DFT results

| Formula | Symmetry | Functional | Result |
|---|---|---|---|
| Li₅PSe | #123 | r2SCAN meta-GGA | cell volume (7 atoms) 105.1 Å³; volume per atom 15.02 Å³ |
| BaNi2V2O8 | R-3 | r2SCAN+U | unit cell volume (hexagonal axes) 494.5 Å³; number of atoms in the cell 39 |
| lithium strontium ruthenium oxide LiSrRu₂O₈ | #12 | r2SCAN meta-GGA | unit cell volume (24 atoms) 355.9 Å³ |
| MgCd₃S₂Se₂ | #166 | r2SCAN meta-GGA | unit cell volume (hexagonal axes) 503.6 Å³; number of atoms in the cell 24; volume per atom 20.98 Å³ |
| GaBr (gallium(I) bromide) | #63 | r2SCAN+D4 | unit cell volume 214.1 Å³; number of formula units Z 4 |
| AlGa₃NAs₃ | #6 | r2SCAN meta-GGA | cell volume V (8 atoms) 154.7 Å³ |
| rhodium copper hydride RhCu₃H | #123 | r2SCAN meta-GGA | volume of the conventional unit cell 51.35 Å³; number of formula units Z 1 |
| hafnium tungsten vanadium oxide Hf₂WVO₈ | #65 | r2SCAN meta-GGA | unit cell volume 285.0 Å³; number of formula units Z 2 |
| Au2ZnSnSeTe3 | Cm | PET-OMAD-S (machine-learned potential) | unit cell volume (Z = 2) 473.2 Å³; volume per atom 29.58 Å³ |
| KBrF₆ (potassium hexafluorobromate) | #166 | r2SCAN meta-GGA | cell volume (hexagonal axes, 24 atoms) 362.7 Å³; volume per atom 15.11 Å³ |
| Mg₂HfGeSe₆ | #146 | rMS-RPBEl | cell volume V (hexagonal axes) 721.1 Å³; number of atoms in the cell 30; volume per atom 24.04 Å³ |
| potassium rubidium scandium chloride K₂RbScCl₆ | #225 | DFT (PBEsol) | volume of the conventional unit cell (40 atoms) 1313 Å³ |
| Nb₆W₅Mn intermetallic | #71 | r2SCAN meta-GGA | volume of the unit cell (24 atoms) 400.1 Å³ |
| Hf₄RhAg intermetallic | #123 | DFT-LDA | volume of the unit cell 111.0 Å³; number of formula units Z 1 |
| Ba2SrO3 | Immm | r2SCAN meta-GGA | volume of the conventional unit cell (12 atoms) 238.9 Å³ |
| gallium bismuth arsenide Ga₈BiAs₇ | #216 | r2SCAN meta-GGA | cell volume (Z = 4) 1523 Å³ |